formula, space group, functional, result
HfSn, P213, r2SCAN+rVV10, net magnetic moment 0.00 μB/formula unit
monoclinic CaMnCl6, "C2, no. 5", DFT (LDA), total spin moment 3.00 μB/formula unit
CdGe2I6, P-31m, r2SCAN+rVV10, net moment 0.00 μB/formula unit
cubic MgAgBi, "F-43m, no. 216", r2SCAN+rVV10, total spin moment per formula unit 0.00 μB